DFT results

formula, symmetry, system, theory, electronic heat capacity coefficient γ [mJ/(mol K²)]
ScCo, Pm-3m, "(110) surface, 13.0 Å film", PBEsol+DMFT, 10.536
NiGaSn, F-43m, -, PBEsol+DMFT, 2.535